Compound, Space group, Theory, Energy separation between the two highest valence bands [eV]
orthorhombic LiLa4AuO8, Cmmm, r2SCAN meta-GGA, 0.11
Na3In2(PO4)3, C2/c, r2SCAN meta-GGA, 0.00
monoclinic Sc4SeS5, C2/m, r2SCAN meta-GGA, 0.00
Cs3Ca2At2Cl5, I4/mmm, r2SCAN+rVV10, 0.00
rhombohedral CsLaSeS, R3m, r2SCAN+rVV10, 0.00
tetragonal Rb4SeS, P4/mmm, r2SCAN+rVV10, 0.00
cubic KSbF6, Ia-3, r2SCAN meta-GGA, 0.00
monoclinic Th(SO4)2·9H2O, P21/m, r2SCAN+rVV10, 0.00